Formula, Symmetry, Functional, Fröhlich binding energy for holes [meV], Fröhlich binding energy for electrons [meV]
HfTi3O8, P-1, r2SCAN, 230, 469
orthorhombic perovskite CaZrO3, -, r2SCAN, 275, 205
zinc blende BeS, F-43m, r2SCAN, 58, 41